Simulation summary

## MgSc2S4 thiospinel
r²SCAN results
second-order elastic constant C11: 100 GPa
second-order elastic constant C12: 63.2 GPa
second-order elastic constant C44: 39.6 GPa

## LiNi3Si (Cmcm, no. 63)
r²SCAN results
plasma frequency ωp: 4.54 eV
Fermi-surface rms average of vF: 3.52 ×10⁵ m/s
resistivity–mean free path product (ρλ): 10.2 ×10⁻¹⁶ Ω m²
smallest principal plasma frequency: 4.27 eV
Drude plasma energy (maximum over directions): 4.85 eV
figure of merit ρλ along the optimal transport axis: 8.47 ×10⁻¹⁶ Ω m²

## CuSbAsO6 (C2/c)
r2SCAN+U results
size of the spin moment per copper atom with spin-orbit interaction included: 0.76 μB

## Cu3O2F2 (P21/c, no. 14)
HSE06 results
calculated smallest direct gap: 3.70 eV

## RbAuZrTe3 (P21/m)
r2SCAN shifted to the HSE06 gap with spin–orbit coupling results
calculated offset of the absorption onset above the band gap: 0.34 eV
photon energy hν at the 10 per micron onset of direct absorption: 1.91 eV
α_direct at λ = 589 nm: 15 per μm
η_max of an ideal 0.5 μm thick solar cell (direct transitions only): 7.6 %

## AgAuCu2Co2Sn2 (Pmmm, no. 47), 1 + 1 superlattice
WC results
DOS near EF (about ±0.4 eV): 0.673 states/eV per atom

## Sr3Ni7B2 (R-3m, no. 166)
r²SCAN results
4d-projected local density of states at the Fermi level per eV per strontium atom: 0.17
3d-projected local density of states at the Fermi level per eV per nickel atom: 0.19
2p-projected local density of states at the Fermi level per eV per boron atom: 0.20

## Mo3S3SeTe2 (Cm), sheet, 2 layers
HSE12s results
remark: doubtful
surface ionization potential (IP): 4.28 eV

## Bi2Se (P-3m1, no. 164)
r2SCAN+D3(BJ) results
atomic volume: 31.7 Å³/atom

## MnCuAuZn (F-43m)
r²SCAN results
L*: 80
a*: 7
b* (CIELAB color): 29
C* value in CIELAB color space: 30

## BaAg2SiSe2S2 (C2, no. 5)
r2SCAN and r2SCAN+rVV10 results
remark: signs depend on the cell's orientation
electro-optic coefficient r22: -0.97 pm/V
electro-optic coefficient r52: 0.17 pm/V

## Ni5SnAs (P4/mmm)
r²SCAN results
ΔHf: -0.19 eV/atom

## Fr2NaScAt6 (Fm-3m)
r2SCAN+rVV10 results
electric field gradient Vzz at Fr: 0.00 ×10²¹ V/m²
electric field gradient Vzz at Na: 0.00 ×10²¹ V/m²
electric field gradient Vzz at Sc: 0.00 ×10²¹ V/m²
electric field gradient Vzz at At: 45.9 ×10²¹ V/m²
ηQ(At): 0.00

## Sr2CaSn3O9 (Pm, no. 6)
r2SCAN+D3(BJ) results
calculated band gap Eg: 2.80 eV

## La5Sc4Ge4 (I4/m, no. 87)
r²SCAN results
ΔHf: -0.71 eV/atom

## ordered MoSe1.25S0.25Te0.5 (P1, no. 1)
rVV10 results
lowest ω_opt(Γ) (< 0 if imaginary): 87.76 cm^-1

## SrNbO2N (Ima2, no. 46)
r²SCAN results
maximum electronic contribution to the Pockels coefficient: 2.08 pm/V

## Cu4SnP10 (R3m)
r²SCAN results
maximum Pockels coefficient r_max: 2.96 pm/V
(n³r)_max: 163 pm/V
max. EO figure of merit n³r/εr (εr parallel to the field): 10.3 pm/V

## SrAg2S2 (P-3m1, no. 164)
GGA-PBEsol results
calculated minimum direct energy gap: 0.731 eV

## CsNb6S8 (P-3, no. 147)
r²SCAN results
interband part of Im ε(ω) at a photon energy of 3 eV: 9.7
interband part of Im ε(ω) at a photon energy of 5 eV: 9.9

## Fr4RbBr5 (Immm), (010) surface, 14.5 Å film
r²SCAN results
calculated minimum direct energy gap: 4.501 eV

## C16H19NO4 (P21, no. 4)
r2SCAN+rVV10 results
density of states effective mass for electrons: 14 m₀
Nc at 300 K: 1.4e+21 cm^-3
ΔE to next CB: 0.00 eV
valence-band hole effective mass: 39 m₀
DOS effective mass m*_DOS (holes): 14 m₀
effective density of states at the valence band edge at 300 K: 1.4e+21 cm^-3

## Pb2InGeS5 (Cmc21, no. 36)
r²SCAN results
bulk resistivity times mean free path along the axis where the product is largest: 251 ×10⁻¹⁶ Ω m²

## ordered W0.6Mo0.4N (Cm, no. 8), +1% biaxial strain in the (001) plane
LDA results
DOS near EF (about ±0.2 eV): 0.536 states/eV per atom

## Fe2IrGe (F-43m, no. 216)
r²SCAN results
3d-projected local density of states at the Fermi level per eV per iron atom: 0.59
5d-projected local density of states at the Fermi level per eV per iridium atom: 0.56
4s-projected local density of states at the Fermi level per eV per germanium atom: 0.028
4p-projected local density of states at the Fermi level per eV per germanium atom: 0.20

## ordered ZrS1.5Se0.25Te0.25 (P3m1, no. 156)
HSE06 results
remark: doubtful: it includes the strain energy of another functional's geometry
ΔHf: -1.61 eV/atom

## LaYZn2As2O2 (P4mm, no. 99), magnesium atom occupying an yttrium lattice site, in the growth that favours it most
r2SCAN with HSE06 band edges results
energy of formation for net charge 0 with the electron chemical potential at the VBM: 1.72 eV
energy of formation for net charge -1 with the electron chemical potential at the VBM: 1.73 eV

## Sr2SnS5 (P21212, no. 18)
r²SCAN results
5s orbital population per Sn atom (occupied states): 1.2
occupied Sn 5s band center relative to the valence band maximum: -7.75 eV
5p orbital population per Sn atom (occupied states): 1.9
3p orbital population per S atom (occupied states): 4.9
occupied S 3p band center relative to the valence band maximum: -2.04 eV

## crystalline NbPt on amorphous Al2O3 with 4.5 O/nm² between them
r2SCAN with HSE06 band edges results
remark: a learned potential made the glass; doubtful
p-SBH: 3.841 eV

## Zr3Ir2CuZnGa2 (Amm2, no. 38)
r²SCAN results
shear modulus of elasticity: 48.3 GPa
E-modulus: 131 GPa
Poisson ratio (ν): 0.36
density: 10.2 g/cc
modulus of hydrostatic compression: 151 GPa
elastic anisotropy index Aᵁ: 9.4

## Ca6Pd5Sn (Immm)
r²SCAN results
interband part of Im ε(ω) at a photon energy of 0.5 eV: 86
interband part of Im ε(ω) at a photon energy of 0.75 eV: 61
interband part of Im ε(ω) at a photon energy of 1 eV: 41
interband part of Im ε(ω) at a photon energy of 1.25 eV: 25
interband part of Im ε(ω) at a photon energy of 1.5 eV: 19
interband part of Im ε(ω) at a photon energy of 2 eV: 8.1

## Nb3Ru5B2 (P4/mbm)
r2SCAN with spin–orbit coupling results
remark: The undoped crystal's own electrons and holes change the coefficient by 10 μV/K or more up to 10²¹ per cm³ at 300 K, up to 10²¹ at 600 K and up to 10²¹ at 900 K, and the second set's often at heavier doping and lower temperature too. Those values hang on the overlap, and on giving electrons and holes the same relaxation time. r2SCAN can close a real gap
undoped thermopower S at 300 K with relaxation time inversely proportional to the DOS: -15 μV K⁻¹
undoped thermopower S at 600 K with relaxation time inversely proportional to the DOS: -22 μV K⁻¹
undoped thermopower S at 900 K with relaxation time inversely proportional to the DOS: -19 μV K⁻¹